Simulation summary

Formula & Symmetry & Functional & αK_T (PBEsol, 300 K) [MPa/K] \\
\hline
Ba2B7O8N3 & C2 & PBEsol & 1.18 \\